1. SbGaAlN3 (Cc, #9): vdW-DF2 cell volume (24 atoms) 353.9 Å³, volume per atom 14.75 Å³
2. IrSiTe (Pbca, #61): r2SCAN+rVV10 cell volume (Z = 8) 456.0 Å³, volume per atom 19.00 Å³
3. Y2PdCu (Fm-3m): PBE cell volume (Z = 4) 343.8 Å³
4. ilmenite-type SnMgO3: r2SCAN cell volume (hexagonal axes, Z = 6) 338.5 Å³
5. NaCsHI (P4mm, #99): PBE cell volume 152.6 Å³, number of formula units Z 1
6. body-centered cubic Mo: LDA cell volume 30.23 Å³, number of atoms in the cell 2, volume per atom 15.11 Å³
7. TiTe2 (Fd-3m, #227): PBEsol cell volume (48 atoms) 1258 Å³, volume per atom 26.22 Å³
8. TiZr (Pmma, #51): r2SCAN cell volume 81.52 Å³, number of atoms in the cell 4
9. BaPt2Cu3 (P6/mmm): HSE06 cell volume (Z = 1) 108.9 Å³
10. InCu3Sb2 (Cmcm, #63): PET-OMAD-S (machine-learned potential) cell volume (Z = 4) 444.5 Å³
11. GaLuY2N (P4/mmm, #123): r2SCAN+SOC cell volume (Z = 1) 102.8 Å³, volume per atom 20.56 Å³
12. IrAgPb (Pnma): r2SCAN cell volume 236.9 Å³, number of atoms in the cell 12
13. half-Heusler PtScSb: PBE cell volume 260.5 Å³, number of atoms in the cell 12
14. Ag2TeF6 (P42/mnm): r2SCAN0 cell volume (Z = 2) 308.5 Å³
15. Ir4Fe3Si (R-3m, #166): r2SCAN cell volume (hexagonal axes) 319.0 Å³, number of formula units Z 3
16. RuBa2H6 (Fm-3m, #225): r2SCAN cell volume 518.0 Å³, number of atoms in the cell 36